Computed values

r²SCAN run on Nd2MoO6 (space group I41/acd), at 600 K finished: third-order anharmonic force in classically sampled thermal configurations as a percent of the harmonic force = 19, four-phonon percentage of the total scattering rate of heat-carrying phonons = 13, Wigner coherence term as a percentage of total κ_L = 33
r2SCAN+U run on hexagonal Fe2BP3O12 (space group P6_3/m, no. 176), T/K = 600 finished: third-order anharmonic force in classically sampled thermal configurations as a percent of the harmonic force = 18, four-phonon percentage of the total scattering rate of heat-carrying phonons = 27, Wigner coherence term as a percentage of total κ_L = 27
r²SCAN run on BaCuSi2O6 (space group I41/acd), at 600 K finished: third-order anharmonic force in classically sampled thermal configurations as a percent of the harmonic force = 20, four-phonon percentage of the total scattering rate of heat-carrying phonons = 26, Wigner coherence term as a percentage of total κ_L = 62
r²SCAN run on marcasite-type ruthenium diarsenide, T/K = 600 finished: third-order anharmonic force in classically sampled thermal configurations as a percent of the harmonic force = 17, four-phonon percentage of the total scattering rate of heat-carrying phonons = 11, Wigner coherence term as a percentage of total κ_L = 1
r2SCAN+rVV10 run on CaSn2N2 (space group R-3m), at 600 K finished: third-order anharmonic force in classically sampled thermal configurations as a percent of the harmonic force = 24, four-phonon percentage of the total scattering rate of heat-carrying phonons = 8, Wigner coherence term as a percentage of total κ_L = 4
r2SCAN+U run on triclinic Ba2Co(AsO4)2 (space group P-1, no. 2), T/K = 300 finished: third-order anharmonic force in classically sampled thermal configurations as a percent of the harmonic force = 16, four-phonon percentage of the total scattering rate of heat-carrying phonons = 11, Wigner coherence term as a percentage of total κ_L = 11
r2SCAN+U run on orthorhombic BaFeSi4O10 (space group P2_12_12, no. 18), T/K = 300 finished: third-order anharmonic force in classically sampled thermal configurations as a percent of the harmonic force = 13
r²SCAN run on Ca4Al6O12Te (space group I-43m), at 300 K finished: third-order anharmonic force in classically sampled thermal configurations as a percent of the harmonic force = 15, Wigner coherence term as a percentage of total κ_L = 23
r2SCAN+U run on monoclinic Ca3Mo2O7 (space group Cc, no. 9), T/K = 600 finished: third-order anharmonic force in classically sampled thermal configurations as a percent of the harmonic force = 22, four-phonon percentage of the total scattering rate of heat-carrying phonons = 9, Wigner coherence term as a percentage of total κ_L = 32
r²SCAN run on Pt5Al3 (space group Pbam), at 300 K finished: third-order anharmonic force in classically sampled thermal configurations as a percent of the harmonic force = 18, four-phonon percentage of the total scattering rate of heat-carrying phonons = 11, Wigner coherence term as a percentage of total κ_L = 12
r2SCAN+U run on 2H-silver ferrite, T/K = 600 finished: third-order anharmonic force in classically sampled thermal configurations as a percent of the harmonic force = 25, four-phonon percentage of the total scattering rate of heat-carrying phonons = 20, Wigner coherence term as a percentage of total κ_L = 3
r²SCAN run on orthorhombic AgCrZrS4 (space group Imma, no. 74), T/K = 600 finished: third-order anharmonic force in classically sampled thermal configurations as a percent of the harmonic force = 27, four-phonon percentage of the total scattering rate of heat-carrying phonons = 20, Wigner coherence term as a percentage of total κ_L = 23
r²SCAN run on hP12-tungsten diboride (space group P6_3/mmc, no. 194), T/K = 600 finished: third-order anharmonic force in classically sampled thermal configurations as a percent of the harmonic force = 18, four-phonon percentage of the total scattering rate of heat-carrying phonons = 6, Wigner coherence term as a percentage of total κ_L = 1
r2SCAN+rVV10 run on tetragonal Ba4SbAsO (space group I4mm, no. 107), T/K = 300 finished: third-order anharmonic force in classically sampled thermal configurations as a percent of the harmonic force = 19, four-phonon percentage of the total scattering rate of heat-carrying phonons = 16, Wigner coherence term as a percentage of total κ_L = 16
r²SCAN run on BaAg2Hg2O4 (space group P4/nbm), at 300 K finished: third-order anharmonic force in classically sampled thermal configurations as a percent of the harmonic force = 22, four-phonon percentage of the total scattering rate of heat-carrying phonons = 15, Wigner coherence term as a percentage of total κ_L = 15
r²SCAN run on trigonal MgPdTeO6 (space group P-31c, no. 163), T/K = 300 finished: third-order anharmonic force in classically sampled thermal configurations as a percent of the harmonic force = 12, four-phonon percentage of the total scattering rate of heat-carrying phonons = 4, Wigner coherence term as a percentage of total κ_L = 2
r²SCAN run on Sr4RuO6 (space group R-3c), at 300 K finished: third-order anharmonic force in classically sampled thermal configurations as a percent of the harmonic force = 15, four-phonon percentage of the total scattering rate of heat-carrying phonons = 5, Wigner coherence term as a percentage of total κ_L = 11
r²SCAN run on Ca4SiP4 (space group P42/nmc), at 600 K finished: third-order anharmonic force in classically sampled thermal configurations as a percent of the harmonic force = 26, four-phonon percentage of the total scattering rate of heat-carrying phonons = 9, Wigner coherence term as a percentage of total κ_L = 14
r2SCAN+rVV10 run on PdBr2 (space group C2/c), at 600 K finished: third-order anharmonic force in classically sampled thermal configurations as a percent of the harmonic force = 28, four-phonon percentage of the total scattering rate of heat-carrying phonons = 33, Wigner coherence term as a percentage of total κ_L = 11
r2SCAN+rVV10 run on trigonal AlSiS3 (space group P-31m, no. 162), T/K = 300 finished: third-order anharmonic force in classically sampled thermal configurations as a percent of the harmonic force = 14, four-phonon percentage of the total scattering rate of heat-carrying phonons = 4, Wigner coherence term as a percentage of total κ_L = 3
r²SCAN run on stillwellite-type barium borophosphate, T/K = 300 finished: third-order anharmonic force in classically sampled thermal configurations as a percent of the harmonic force = 13, four-phonon percentage of the total scattering rate of heat-carrying phonons = 19, Wigner coherence term as a percentage of total κ_L = 15
r²SCAN run on spinel HgAl2S4, T/K = 300 finished: third-order anharmonic force in classically sampled thermal configurations as a percent of the harmonic force = 17, four-phonon percentage of the total scattering rate of heat-carrying phonons = 9, Wigner coherence term as a percentage of total κ_L = 12
r²SCAN run on monoclinic RhSnTe (space group P2_1/c, no. 14), T/K = 600 finished: third-order anharmonic force in classically sampled thermal configurations as a percent of the harmonic force = 22, four-phonon percentage of the total scattering rate of heat-carrying phonons = 8, Wigner coherence term as a percentage of total κ_L = 3
r²SCAN run on monoclinic YGaO3 (space group C2/c, no. 15), T/K = 300 finished: third-order anharmonic force in classically sampled thermal configurations as a percent of the harmonic force = 16, four-phonon percentage of the total scattering rate of heat-carrying phonons = 6, Wigner coherence term as a percentage of total κ_L = 7